{"formula": "LaYInGa", "sg": "P4mm", "xc": "r²SCAN", "volume of the unit cell [Å³]": 106.7, "number of formula units Z": 1}